Simulation summary

r2SCAN predicts that Np2Au3Al4Si2 (Cmmm) has a Drude plasma frequency of 3.98 eV, a Fermi velocity vF (rms) of 5.75 ×10⁵ m/s, a ρλ of 19.1 ×10⁻¹⁶ Ω m², a min. plasma freq. of 2.82 eV, a largest intraband plasma frequency of 4.75 eV and a resistivity scaling figure of merit ρλ for the best axis of 14.0 ×10⁻¹⁶ Ω m². r2SCAN predicts that HfMnAl (Amm2) has a saturation magnetic polarisation Js of 0.24 T and a spin polarization of the density of states at the Fermi level of -2 %. r2SCAN gives Re2Ti5O14 (#14) a maximum magnetic moment on an individual atom of 0.79 μB, a saturation magnetic polarisation Js of 0.00 T and a FM stabilisation energy against the most favourable competing order of -140 meV per magnetic atom. r2SCAN+U predicts that VIn2F4 (#55) has a mean atomic volume of 18.1 Å^3/atom. r2SCAN predicts that Ta2Si (#140) has a Ta 5d partial density of states at the Fermi level per eV per Ta atom of 0.60 and a Si 3p partial density of states at the Fermi level per eV per Si atom of 0.053. r2SCAN + SOC gives holes in SnO(SO4) (C2/c) (remark: The holes are so heavy that they may hop rather than move in bands, which the calculation assumes) a Seebeck coefficient at 600 K and a carrier concentration of 1e+18 cm⁻³ of 815 uV/K, a Seebeck coefficient at 600 K and a carrier concentration of 1e+19 cm⁻³ of 617 uV/K, a Seebeck coefficient at 600 K and a carrier concentration of 1e+20 cm⁻³ of 418 uV/K and a Seebeck coefficient at 600 K and a carrier concentration of 1e+21 cm⁻³ of 215 uV/K. r2SCAN gives Al5AgPtLa (#44) a formation energy from the elements of -0.62 eV/atom. HSE06+D3(BJ) gives Ga3Se2S (#156) a calculated E_gap of 1.81 eV. r2SCAN+U+rVV10 gives SnCrCs2Cl6 (#139) a mean atomic volume of 29.3 Å^3/atom. HSE06 predicts that CoNb2Ti (#44) (using the TiMo2Co cell parameters) has a calculated E_gap of 0.00 eV. r2SCAN + SOC predicts that MnZn3S4 (#215) has an anisotropy constant K of 0.032 MJ/m³ and a magneto-crystalline anisotropy energy E_MCA of 0.032 meV per magnetic atom. HSE06 gives VNaRb2Br6 (#225) a calculated direct gap Eg^dir of 2.61 eV. HSE06 gives PtNiPdSi2 (#26) a density of electronic states g(E) within roughly 0.2 eV on either side of the Fermi level of 0.102 states/eV per atom. r2SCAN predicts that Ta5VMo6 (Immm) has a ρλ figure of merit along the worst transport axis of 8.45 ×10⁻¹⁶ Ω m². HSE06 predicts that an interstitial Ag atom in amorphous Sn33.33O66.67 (at.%) (average over sites) (remark: this method failed its lab check; a learned potential made the glass; only 3 of 6 sites gave a value) has an effective U for charge state +2 of 0.51 eV. r2SCAN predicts that Ti3CoNi2 (P4/mmm) has a ⟨ε2^inter⟩ (800–2500 nm) of 30. r2SCAN predicts that Al7Ga2W2 (#12) has an ε″ (interband, 0.5 eV) of 33, an ε″ (interband, 0.75 eV) of 20, an ε″ (interband, 1 eV) of 18, an ε″ (interband, 1.25 eV) of 21, an ε″ (interband, 1.5 eV) of 21 and an ε″ (interband, 2 eV) of 18. TASK predicts that Nb3TeBr7 (#156) (remark: doubtful) has a reciprocal of the direction-averaged inverse hole effective mass of 3.568 m_0. PET-MAD, on structures that it relaxed and DFT didn't gives the (001) surface of Pd29Tl7 (Pmm2) (remark: on the Pd5Tl side of (001), next to Pd) a MLIP activation barrier Ea for H2O dissociation from the gas phase at MLIP-optimized geometries of 0.27 eV, a dissociation barrier of adsorbed H2O (MLIP, on MLIP-relaxed structures) of 0.76 eV, a transition-state energy for H2O dissociation (MLIP energies and geometries) of 0.27 eV and a co-adsorption energy of neighbouring H2O fragments from a machine-learning interatomic potential at its own optimised geometries of -0.36 eV. r2SCAN gives the 119Sn Mössbauer spectrum of SnIn3Pt4Y2 (#115) a Sn isomer shift relative to CaSnO3 or SnO2 of 1.57 mm/s, a ΔEQ(Sn) of 0.47 mm/s, a tin electric field gradient (Vzz) of -5.66 ×10²¹ V/m² and a (Vxx − Vyy)/Vzz at the Sn site of 0.00. r2SCAN predicts that MgInGa2 (Pmmn) has an ε″ (interband, 3 eV) of 6.6 and an ε″ (interband, 5 eV) of 1.3. r2SCAN+U predicts that MnZnP2O7 (#14) has a specific heat cv at 298 K of 0.619 J/(g K). r2SCAN predicts that Hg2MgO3 (#71) (remark: doubtful: it relaxed to a cell whose proportions differ from the given one's by over 8%) has a formation energy from the elements of -1.08 eV/atom. r2SCAN+rVV10 gives P63/mmc RhTe(10-11) on Pna21 ZnCl2(010) (remark: this method failed a lab check: work of separation) an ideal work of separation (W_sep) of 0.869 J/m^2.